{"formula": "tetragonal Mo3TaHf2", "sg": "P4mm, #99", "xc": "HSE06", "unit-cell volume [Å³]": 106.8, "number of formula units Z": 1}
{"formula": "tetragonal TiZrBa2O6", "sg": "P4mm, #99", "xc": "r2SCAN", "unit-cell volume [Å³]": 139.5, "number of atoms in the cell": 10, "volume per atom [Å³]": 13.95}
{"formula": "trigonal In2PdY3", "sg": "P-3m1, #164", "xc": "PET-OMAD-S (machine-learned potential)", "unit-cell volume [Å³]": 144.2, "number of formula units Z": 1}
{"formula": "Sr2RuNbO6", "sg": "P4/mmm", "xc": "PBEsol", "unit-cell volume [Å³]": 123.9, "number of formula units Z": 1}
{"formula": "hexagonal Mn3Hf2Ge", "sg": "P63/mmc, #194", "xc": "r2SCAN", "unit-cell volume (Z = 2) [Å³]": 193.1, "volume per atom [Å³]": 16.09}
{"formula": "monoclinic Mo4SSeTe6", "sg": "Pm, #6", "xc": "MACE-MPA-0+D3(BJ) (machine-learned potential)", "unit-cell volume [Å³]": 278.4, "number of formula units Z": 1, "volume per atom [Å³]": 23.20}
{"formula": "ZrTiMn2Cu8Ga4", "sg": "I4/mmm", "xc": "r2SCAN", "unit-cell volume (32 atoms) [Å³]": 435.1}
{"formula": "Sr2Au4ZnGaIn2", "sg": "C222", "xc": "HISS", "unit-cell volume [Å³]": 468.4, "number of formula units Z": 2}
{"formula": "monoclinic ZnCuLiSiS4", "sg": "Pc, #7", "xc": "r2SCAN", "unit-cell volume [Å³]": 296.6, "number of atoms in the cell": 16}
{"formula": "rhombohedral AgSbS2", "sg": "R3m, #160", "xc": "vdW-DF", "unit-cell volume (hexagonal axes) [Å³]": 348.0, "number of formula units Z": 3}
{"formula": "orthorhombic Zn4ScCa", "sg": "Pmmm, #47", "xc": "HSE06", "unit-cell volume [Å³]": 116.6, "number of atoms in the cell": 6, "volume per atom [Å³]": 19.44}
{"formula": "cubic CoFeNbGe", "sg": "F-43m, #216", "xc": "r2SCAN", "unit-cell volume [Å³]": 207.0, "number of atoms in the cell": 16, "volume per atom [Å³]": 12.94}
{"formula": "trigonal PbLi2Cl6", "sg": "P312, #149", "xc": "r²SCAN+rVV10", "unit-cell volume (9 atoms) [Å³]": 201.2}
{"formula": "trigonal AlGa2P3", "sg": "P3m1, #156", "xc": "PBEsol", "unit-cell volume [Å³]": 121.4, "number of formula units Z": 1}
{"formula": "NaSb2Te4", "sg": "R-3m", "xc": "r²SCAN+rVV10", "unit-cell volume (hexagonal axes) [Å³]": 664.9, "number of atoms in the cell": 21}
{"formula": "RbKOs2O8", "sg": "I-4m2", "xc": "r2SCAN", "unit-cell volume [Å³]": 487.2, "number of atoms in the cell": 24}